{"formula": "ThPuBr5", "sg": "P21/m", "xc": "r²SCAN+rVV10", "density of electronic states at ε_F [per eV per atom]": 0.51}
{"formula": "Hf₃Ge", "sg": "I4̄", "xc": "r2SCAN meta-GGA", "density of electronic states at ε_F [per eV per atom]": 0.78}
{"formula": "AlCuHf", "sg": "P6̄2m", "xc": "r2SCAN meta-GGA", "density of electronic states at ε_F [per eV per atom]": 0.28}
{"formula": "InCo₅La₁₂", "sg": "Immm", "xc": "r2SCAN meta-GGA", "density of electronic states at ε_F [per eV per atom]": 0.65}
{"formula": "LaCu4Al", "sg": "Cmmm", "xc": "r2SCAN meta-GGA", "density of electronic states at ε_F [per eV per atom]": 0.48}
{"formula": "NbTa₃Ge₂C₂", "sg": "P3m1", "xc": "r2SCAN meta-GGA", "density of electronic states at ε_F [per eV per atom]": 0.30}
{"formula": "Mn₆LuGe₆", "sg": "P6/mmm", "xc": "r2SCAN meta-GGA", "density of electronic states at ε_F [per eV per atom]": 0.24}
{"formula": "In₃Au₁₂Mg", "sg": "P4/mmm", "xc": "r2SCAN meta-GGA", "density of electronic states at ε_F [per eV per atom]": 0.32}
{"formula": "V₂NbS₆", "sg": "C2/m", "xc": "r²SCAN+rVV10", "density of electronic states at ε_F [per eV per atom]": 0.44}
{"formula": "Zr3Al", "sg": "P63/mmc", "xc": "r2SCAN meta-GGA", "density of electronic states at ε_F [per eV per atom]": 0.60}
{"formula": "GaMg", "sg": "P4/mmm", "xc": "r2SCAN meta-GGA", "density of electronic states at ε_F [per eV per atom]": 0.31}
{"formula": "Ag2ZnSn", "sg": "P4/mmm", "xc": "r2SCAN meta-GGA", "density of electronic states at ε_F [per eV per atom]": 0.32}